Simulation summary

At the r²SCAN+U level, triclinic TiV₃O₈ (space group P1, triclinic) shows a Curie temperature of 34 K, a mean field temperature of 128 K, a Curie Weiss temperature of 121 K and a magnon bandwidth of 131 meV.
According to r2SCAN meta-GGA, NdGa3(BO3)4 (space group R32) (at 600 K) has a frequency below which heat is carried in 100 nm grains (50%) of 103 cm-1 and a frequency below which heat is carried in 100 nm grains (90%) of 294 cm-1.
According to PET-MAD corrected by r²SCAN+U, by classical dynamics, rhombohedral lead hafnium oxide (PbHfO₃) (space group R3̄c, rhombohedral) (element: O, temperature: 1200, vacancies: 2) has a log10 of O's tracer diffusion coefficient (or its upper limit) at 1200 K with 2% of its sites empty, in dynamics under a potential corrected by DFT of -7.24 cm²/s, a log ionic conductivity of O (or its upper limit) at 1200 K with 2% of its sites empty of -1.81 log₁₀ of S/cm and an activation energy of O's diffusion with 2% of its sites empty, in dynamics under a potential corrected by DFT of 0.60 eV.
At the HSE06+D3 level, GeW7S16 (space group P-6m2) shows a volume of 17.2 Å³/atom.
According to r²SCAN + SOC, Mg3CrHf2N6 (space group C2/m) has a spin magnetisation of 0.18 T.
At the r2SCAN meta-GGA level, the (11-1) surface of Dy2Ru2Sn (space group C2/c) shows an adsorption energy of whole N2 in r2SCAN of -1.80 eV.
At the HSE06 hybrid DFT level, tetragonal Ca₂YW₂O₈(AsO₄) (space group I4₁/a, tetragonal) shows a formation energy of -2.61 eV/atom.
According to r²SCAN with HSE06 band edges, manganese at the silicon position in HP2-silicon(IV) sulfide (space group P2₁/c, monoclinic) (4e site, x = 0.2, y = 0.13, z = 0.66, in the growth limit that most favours the defect) (remark: further charges may be stable) has a formation energy with Fermi level at valence band top (charge -1) of 2.97 eV and a formation energy with Fermi level at valence band top (charge -2) of 5.85 eV.